First-principles data

Task: estimate the AM05 result for Sc2CuAu (P4/mmm, no. 123) (remark: doubtful: the cell and its end members may not have kept one structure).
Answer: formation energy referenced to the Pm-3m phases of ScAu and ScCu 6.381 meV atom⁻¹